ZrOS(110)/Y3Al5O12(110) stack by r²SCAN+rVV10 with HSE06 band edges => valence offset (film less substrate) 1.49 eV, conduction offset (film less substrate) -1.28 eV